* Y3HfZr2N6 (space group C2/m): DFT-r2SCAN imaginary part of the dielectric constant due to interband transitions at 3 eV 1.7, imaginary part of the dielectric constant due to interband transitions at 5 eV 3.6
* Pt2NiGe3 (space group C2/m): DFT-r2SCAN imaginary part of the dielectric constant due to interband transitions at 3 eV 11, imaginary part of the dielectric constant due to interband transitions at 5 eV 10
* Ta3Nb4W2 (space group C2/m): DFT-r2SCAN imaginary part of the dielectric constant due to interband transitions at 0.5 eV 94, imaginary part of the dielectric constant due to interband transitions at 0.75 eV 31, imaginary part of the dielectric constant due to interband transitions at 1 eV 16, imaginary part of the dielectric constant due to interband transitions at 1.25 eV 13, imaginary part of the dielectric constant due to interband transitions at 1.5 eV 14, imaginary part of the dielectric constant due to interband transitions at 2 eV 19
* AlLa2Ge3 (space group Pmm2): DFT-r2SCAN imaginary part of the dielectric constant due to interband transitions at 3 eV 11, imaginary part of the dielectric constant due to interband transitions at 5 eV 8.1